crystal; space group; system; method; remark; result; experiment
27R-silicon carbide; R3m, no. 160; +2% strain along the [0001] axis, no transverse cell relaxation; r2SCAN+D3(BJ); -; "average electronic part of the relative permittivity 6.681; mean long-wavelength refractive index 2.585; birefringence (n_e − n_o) 0.076"; "unstrained SiC (moissanite, P63mc): size of the birefringence = 0.043 (synthetic); unstrained SiC (wurtzite, P63mc): refractive index = 2.648 (at 589.5 nm); unstrained SiC (α): electronic permittivity = 6.7 (from n squared)"
orthorhombic Ga2Al2PAs3; Fmm2, no. 42; -0.75% isotropic strain within the (001) plane; hybrid DFT (HSE06); -; theoretical direct band gap 2.135 eV; -
monoclinic Ba2YZrO6; C2/m, no. 12; V_O (q = 0) (5-fold site), 30 atoms per supercell; DFT (PBEsol); -; N(E) within ~0.4 eV of E_F 0.645 states/eV per atom; -
SrZnF5; C2/c; -; hybrid DFT (HSE06); -; theoretical electronic band gap 1.42 eV; -
Zr7AgGa2; P4/mmm; (115) surface; DFT (r2SCAN); -; work function φ 3.99 eV; -
monoclinic K2ZnCr2O8·2H2O; C2/c, no. 15; -; hybrid DFT (HSE06); -; theoretical electronic band gap 4.16 eV; -
rhombohedral Rb2Os3TaO12; R-3m, no. 166; -; r2SCAN shifted to the HSE06 gap; -; "real part of the refractive index at 589 nm with the electric field perpendicular to c 2.71; real part of the refractive index for E ∥ c at 589 nm 2.30"; -
tetragonal TlSr4Al2O9; I4/mmm, no. 139; -; DFT (r2SCAN); -; "oxygen 2p occupation number per atom 5.2; band center ε_2p − E_F of occupied O states -1.84 eV"; -
cubic NdCu4Au; F-43m, no. 216; -; DFT (r2SCAN); -; compression modulus 123 GPa; -
LiCd2AlSe4; I-42m; -; DFT (PBEsol); -; formation energy -0.81 eV per atom; -
MgFe2RuC; P4/mmm; -; DFT (r2SCAN); -; formation energy 0.07 eV per atom; -
cubic MnNi7; Fm-3m, no. 225; -; DFT (PBEsol); -; magnetization M 0.96 Bohr magnetons per atom; -
lukechangite-(Ce) (Na3Ce2(CO3)4F); -; -; r2SCAN+U; -; "cerium 5d occupation number per atom 1.1; occupied Ce 5d band centre relative to the VBM -5.77 eV; cerium 4f occupation number per atom 1.2; occupied Ce 4f band centre relative to the VBM -0.26 eV; carbon 2p occupation number per atom 1.4; occupied C 2p band centre relative to the VBM -8.01 eV"; -
triclinic C10H12CdN4O4; P-1, no. 2; -; r2SCAN+rVV10; -; "mean Bader effective charge Q_B of Cd 1.39 e; mean Bader effective charge Q_B of C 0.52 e; mean Bader effective charge Q_B of O -1.28 e; mean Bader effective charge Q_B of N -0.82 e; mean Bader effective charge Q_B of H 0.15 e"; -
monoclinic In3AlN2As2; Pm, no. 6; -; LAK; doubtful: it includes the strain energy of another functional's geometry; formation energy -0.19 eV per atom; -
m-zirconia; -; O_i-Nb_Zr associate; hybrid DFT (HSE06); shallow levels aren't counted; maximum stable charge 2 e; -